First-principles data

Q: What does PBE0 give for the F-C pair (F<sub>O</sub>–C<sub>O</sub>) in m-HfO<sub>2</sub> (remark: C_O–F_O(+7) has rearranged away from the named sites; C_O–F_O(+7) may not be converged; C_O–F_O(+5) may not be converged)?
A: The transition level above valence band (+7/+5) is 2.32 eV.

Q: What does r²SCAN give for CrMnIr<sub>6</sub> in #187?
A: The states at the Fermi level per eV per atom of its element (Cr 3d) is 0.80, the states at the Fermi level per eV per atom of its element (Mn 3d) is 0.52 and the states at the Fermi level per eV per atom of its element (Ir 5d) is 0.67.

Task: estimate the r²SCAN result for La<sub>6</sub>ZnSi<sub>2</sub> in #71.
Answer: states at the Fermi level 0.79 per eV per atom

Task: estimate the PET-OMat-S (machine-learned potential) result for Ni at the Mo position in Mo<sub>2</sub>GaC MAX phase (substitution level 1/16).
Answer: substitution energy 0.52 eV

Task: estimate the r²SCAN result for Zr<sub>4</sub>CuAs in #124.
Answer: quadrupole coupling size (Cu) 17.9 MHz, highest NQR line (Cu) 8.93 MHz, field gradient Vzz (As) 18.3 ×10²¹ V/m², field gradient's asymmetry (As) 0.00, quadrupole coupling size (As) 138 MHz and highest NQR line (As) 68.8 MHz

Q: What does r²SCAN give for Pd<sub>4</sub>Si(110) in #65 (terminated by Pd over Pd and Si)?
A: The surface energy is 1.47 J/m².

Task: estimate the r2SCAN+rVV10 result for an amorphous solid of 5.0% Ga, 20.0% Ge, 75.0% Se by atoms (remark: a learned potential made the glass; this method failed its lab check; its conductivities tend to be low).
Answer: Allen-Feldman thermal conductivity (600 K) 0.145 W/(m K)

When unstrained SnO2 (rutile, P42/mnm) is measured, the highest zone-centre phonon is 776 cm⁻¹ (single crystal, B2g, Raman).
Q: What does PBEsol+D3(BJ)-ATM+SOC give for rutile SnO2 in P42/mnm (+1.5% biaxial strain in the (100) plane) (remark: without LO-TO splitting)?
A: The top optical phonon is 736 cm⁻¹.

Q: What does GW (G₀W₀@r2SCAN) give for Lu<sub>2</sub>O<sub>2</sub>(O<sub>2</sub>) in #12?
A: The quasiparticle weight at valence top is 0.78 and the quasiparticle weight at conduction bottom is 0.81.

Q: What does r²SCAN give for CsK2Na2H5 in C2/m?
A: The static permittivity is 9.7.

Task: estimate the r2SCAN+D4 result for neutral interstitial P in In<sub>2</sub>Al<sub>3</sub>P<sub>2</sub>As<sub>3</sub> in #5 (30-atom host supercell).
Answer: net spin moment of the cell 1 μB and largest spin moment on one atom 0.296 μB

Task: estimate the HSE result for GdTa<sub>3</sub>O<sub>9</sub>(001) in #11 (terminated by 2 O over Gd, from the bulk band edges).
Answer: surface electron affinity 2.89 eV

Task: estimate the optPBE-vdW result for As at the Ge position (site 1 of 3) in Ge<sub>3</sub>Si in #51 (substitution level 1/24) (remark: doubtful: it includes the strain energy of another functional's geometry).
Answer: substitution energy 0.56 eV

Task: estimate the HSE result for Cs<sub>3</sub>VF<sub>6</sub> in #14.
Answer: calculated least direct gap 3.73 eV

Task: estimate the r²SCAN result for TaRh5Ga4 in P4/mmm.
Answer: permittivity at 633 nm (ε1) 2.6 and permittivity at 633 nm (ε2) 18

Q: What does r2SCAN+U give for CuInGaO<sub>4</sub> in #160?
A: The energy above hull is 68 meV/atom and the density is 6.41 g/cm³.